Simulation summary

DFT (r2SCAN) run on D022 NbAl3 finished: colour parameter L* = 78, CIE a* = 2, b* value = -3, chroma (C*ab) = 4
r2SCAN+rVV10 run on Sn2TeSe3 (Pmn21) finished: colour parameter L* = 67, CIE a* = 1, b* value = 6, chroma (C*ab) = 6
DFT (r2SCAN) run on LiFeP (P4/nmm, No. 129) finished: colour parameter L* = 73, CIE a* = -1, b* value = 0.00, chroma (C*ab) = 1
DFT (r2SCAN) run on ScSi2 (Cmcm, No. 63) finished: colour parameter L* = 77, CIE a* = 1, b* value = 4, chroma (C*ab) = 5
DFT (r2SCAN) run on La3Ru2Cu4 (C2/m, No. 12) finished: colour parameter L* = 81, CIE a* = 1, b* value = 1, chroma (C*ab) = 2
DFT (r2SCAN) run on La2GaGe3 (Fmmm, No. 69) finished: colour parameter L* = 78, CIE a* = 0.00, b* value = 5, chroma (C*ab) = 5
DFT (r2SCAN) run on HfZrCu2 (P4/mmm, No. 123) finished: colour parameter L* = 75, CIE a* = 0.00, b* value = 6, chroma (C*ab) = 6
DFT (r2SCAN) run on Sr2Rh3AgSn4 (P-4m2, No. 115) finished: colour parameter L* = 80, CIE a* = 1, b* value = 14, chroma (C*ab) = 14
DFT (r2SCAN) run on YHfGa6 (P4/mmm) finished: colour parameter L* = 84, CIE a* = 1, b* value = -2, chroma (C*ab) = 3
DFT (r2SCAN) run on Sc3SiN (P4/mbm) finished: colour parameter L* = 68, CIE a* = 0.00, b* value = -1, chroma (C*ab) = 1
DFT (r2SCAN) run on BiSc2WO8 (Cmmm, No. 65) finished: colour parameter L* = 51, CIE a* = -7, b* value = 0.00, chroma (C*ab) = 7
DFT (r2SCAN) run on Zr6InBi2 (P-62m, No. 189) finished: colour parameter L* = 73, CIE a* = 12, b* value = 0.00, chroma (C*ab) = 12
DFT (r2SCAN) run on BaRh2Sn2 (I4/mmm, No. 139) finished: colour parameter L* = 76, CIE a* = 0.00, b* value = 2, chroma (C*ab) = 2
DFT (r2SCAN) run on Mg6Cu16Si7-type Ta6Ni16Ge7 finished: colour parameter L* = 79, CIE a* = 3, b* value = 3, chroma (C*ab) = 4
r2SCAN+rVV10 run on SrLaBi (I4/mmm, No. 139) finished: colour parameter L* = 67, CIE a* = 0.00, b* value = -5, chroma (C*ab) = 5
DFT (r2SCAN) run on SrIr4In8 (I4/mmm) finished: colour parameter L* = 73, CIE a* = 2, b* value = 10, chroma (C*ab) = 10
DFT (r2SCAN) run on ZrP (Fm-3m) finished: colour parameter L* = 66, CIE a* = 2, b* value = -6, chroma (C*ab) = 6
DFT (r2SCAN) run on MgPd3Ga (Cmcm, No. 63) finished: colour parameter L* = 79, CIE a* = 6, b* value = 9, chroma (C*ab) = 10
DFT (r2SCAN) run on Ba3Zn4In2 (C2/m) finished: colour parameter L* = 77, CIE a* = 4, b* value = 5, chroma (C*ab) = 7
r2SCAN+rVV10 run on La4Sb3Te (I4/mmm, No. 139) finished: colour parameter L* = 66, CIE a* = -1, b* value = 0.00, chroma (C*ab) = 1
DFT (r2SCAN) run on MnRuGe (P-62m) finished: colour parameter L* = 77, CIE a* = 0.00, b* value = -4, chroma (C*ab) = 4
DFT (r2SCAN) run on CeCuGa3 (I4mm, No. 107) finished: colour parameter L* = 80, CIE a* = 1, b* value = 1, chroma (C*ab) = 1
DFT (r2SCAN) run on Th5Pb4 (P63/mcm, No. 193) finished: colour parameter L* = 79, CIE a* = -3, b* value = 4, chroma (C*ab) = 5
DFT (r2SCAN) run on V2MoAu (P4/nmm, No. 129) finished: colour parameter L* = 84, CIE a* = 2, b* value = 4, chroma (C*ab) = 4
DFT (r2SCAN) run on Sr2Ni3PdSb4 (P-4m2, No. 115) finished: colour parameter L* = 69, CIE a* = 8, b* value = 9, chroma (C*ab) = 12
DFT (r2SCAN) run on TaIrPd (Cmcm, No. 63) finished: colour parameter L* = 79, CIE a* = 0.00, b* value = 2, chroma (C*ab) = 2
DFT (r2SCAN) run on Sc5MgP6 (C2/m) finished: colour parameter L* = 66, CIE a* = 3, b* value = 0.00, chroma (C*ab) = 4
DFT (r2SCAN) run on Mg4Ag2Zn (R-3m) finished: colour parameter L* = 92, CIE a* = -3, b* value = -1, chroma (C*ab) = 4
DFT (r2SCAN) run on Ni3Ge (Fm-3m) finished: colour parameter L* = 76, CIE a* = 0.00, b* value = 8, chroma (C*ab) = 8
r2SCAN+rVV10 run on TaTe4 (P4/mcc, No. 124) finished: colour parameter L* = 72, CIE a* = -1, b* value = 0.00, chroma (C*ab) = 1
DFT (r2SCAN) run on Ag2SnAsS4 (P1, No. 1) finished: colour parameter L* = 67, CIE a* = -1, b* value = -1, chroma (C*ab) = 2
DFT (r2SCAN) run on HfCo2P2 (I4/mmm, No. 139) finished: colour parameter L* = 75, CIE a* = 1, b* value = 2, chroma (C*ab) = 2